Calculated properties

* GaZn$_3$La (#107): DFT (r2SCAN) product of resistivity and electron mean free path along the least favourable axis 13.8 ×10⁻¹⁶ Ω m²
* MnH2C6O4S (C2/c): r2SCAN+rVV10 ratio of bulk modulus to shear modulus 2.43, speed of sound (longitudinal) 4.08 km s⁻¹, v$_t$ 2.10 km s⁻¹, Debye velocity 2.35 km s⁻¹, θ$_{Debye}$ 305 K, minimum lattice thermal conductivity 0.87 W/(m·K)
* anatase TiO$_2$, Ta$_{i}$ diffusion, q = +5: hybrid DFT (HSE06) (remark: In r2SCAN a form with the displaced host atom further from the guest, or the host further rearranged, lies up to 0.3 eV below the lowest compact form) E$_{mig}$ for 3D diffusion 2.34 eV
* AgPd$_3$Ba$_4$ (#25): DFT (r2SCAN) modulus of rigidity 13.7 GPa, E-modulus 35.8 GPa, negative ratio of transverse to axial strain 0.30, ρ$_{calc}$ 6.34 g/cm³, B 30.4 GPa, universal anisotropy 0.23